When tetragonal LaIrP (I41md, tetragonal) (compare: structure) is calculated with RPBE against the same structure, the RPBE energy relative to the lower-energy structure reported for its trial is 34 meV per atom.